Computed values

PBEsol + SOC gives WN in Cm a superconducting critical temperature Tc at μ* = 0.10 of 0.00 K and a superconducting critical temperature Tc at μ* = 0.16 of 0.00 K.
r²SCAN gives Mg4IrPtAl2 in P-6m2 (biaxially strained by +1% in the (0001) plane) (remark: doubtful) a strain-induced change in total energy of 2.807 meV atom⁻¹.
HSEsol gives a Sc_Nb center (6-fold site) in Nb3Si2 in P4/mbm (site fraction 1/18) a density of states N(E) averaged over approximately EF ± 0.4 eV of 0.407 states/eV per atom.
r2SCAN+U and HSE06 predicts that Y5Co2O12 in P1 has a high-frequency dielectric constant ε∞ of 5.44, an ε0 − ε∞ of 10.6, a n of 2.33, a refractive index anisotropy (Δn) of 0.515, a reflectance in the transparent region below the gap of 0.160 and an electronic polarizability of 33.7 Å³ per formula unit.
r2SCAN+U gives CaFeP2O7 in P2_1/c an energy above the convex hull of 20 meV atom⁻¹ and a calculated density of 3.43 g/cm^3.
r²SCAN gives Y2V2Co15 in R-3m an yttrium 4d density of states at the Fermi energy per eV per yttrium atom of 0.36, a vanadium 3d density of states at the Fermi energy per eV per vanadium atom of 0.82 and a cobalt 3d density of states at the Fermi energy per eV per cobalt atom of 0.64.
r²SCAN predicts that LiCd2IO6 in R-3 has an energy above the convex hull of 0.0 meV atom⁻¹, a cohesion energy of 3.29 eV per atom, a calculated density of 6.49 g/cm^3 and a DFT+SOC formation energy of -1.077 eV per atom.
r2SCAN+rVV10 predicts that C22H24Cd2N10O12S2 in P-1 has a C11 of 26.5 GPa, a C12 of 14.8 GPa, a C13 of 10.9 GPa, a C22 of 27.1 GPa, a C23 of 10.8 GPa and a C33 of 14.5 GPa.
HSE06 predicts that NdGaO3 in Pnma (remark: 4f levels left out) has a calculated Eg of 5.60 eV. In the lab, it shows a band gap of 3.8 eV (single crystal).
r²SCAN predicts that Rb2AsF5 in Cmcm has a hole effective mass along the a axis of 10 m0, a hole effective mass along c of 29 m0 and an effective mass of holes in the b direction of 42 m0.
r²SCAN gives ordered In0.25Ga0.75N in P3m1 (remark: signs depend on the cell's orientation) a SHG coefficient d33 of 13.4 pm/V, a SHG coefficient d22 of -6.33 pm/V and a SHG coefficient d31 of 3.90 pm/V.
r²SCAN gives xenotime-type ScAsO4 a C11 of 271 GPa, a C12 of 60.4 GPa, a C13 of 117 GPa, a C33 of 367 GPa, a C44 of 86.8 GPa and a C66 of 36.4 GPa.